DFT results

MnPt5 [Cmmm], +1% biaxial strain in the (010) plane | r2SCAN | longest Mn–neighbour distance in the first coordination sphere: 2.793 Å | strain perpendicular to the (010) plane: -1.237 %